Calculated properties

C6H6N4NiS2 in P2_12_12_1, No. 19 was studied in r2SCAN+rVV10, where its E_hull equals 266 meV/atom, its cohesion energy equals 4.74 eV/atom and its mass density equals 1.83 g cm⁻³.
Within DFT (r2SCAN), ZnO (partner: Pt(111), face: (1 1 0)) is found to have a W_adh with Pt(111) (DFT, r²SCAN) of 1.13 J/m2, an adhesion-to-cohesion ratio for contact with platinum (111) at the r²SCAN level of 0.33 and a r²SCAN-calculated excess energy per unit area of the interface with Pt(111) of 1.73 J/m2.
yellow-phase RbSnI3 in Pnma was studied in r2SCAN+rVV10 (remark: without LO-TO splitting), where its maximum zone-center phonon frequency (no LO-TO splitting) equals 144 cm^-1.
Within r2SCAN+rVV10, C23H28N2O5 in C2, No. 5 is found to have a formation energy of -0.25 eV/atom.
Within DFT (r2SCAN), NpCaP2 in R-3m, No. 166 is found to have a magnetic moment per atom of 0.00 μB per atom.
Within DFT (r2SCAN), SnCuLu in P6_3/mmc, No. 194 is found to have a ρλ along the worst axis of 36.3 ×10⁻¹⁶ Ω m².
Within r2SCAN+rVV10, In4Ba5Te4S7 in Imm2, No. 44 (300 K) is found to have a lattice thermal conductivity κL of 1.4 W/mK, an isotopically pure lattice thermal conductivity of 1.4 W/mK, a lattice thermal conductivity of a polycrystal with 100 nm grains of 1.1 W/mK, a phonon thermal diffusivity Dph of 1.1 mm²/s, a constant-volume heat capacity of 1.25 MJ/(m³ K) and a heat-capacity-weighted anharmonic phonon linewidth as a percentage of frequency of 1.9.
Within DFT (r2SCAN), Cu2C3N3H3I2 in Cmc2_1, No. 36 is found to have a mean Bader charge on copper atoms of 0.48 e, a mean Bader charge on carbon atoms of 1.18 e, a mean Bader charge on nitrogen atoms of -1.31 e, a mean Bader charge on hydrogen atoms of 0.12 e and a mean Bader charge on iodine atoms of -0.46 e.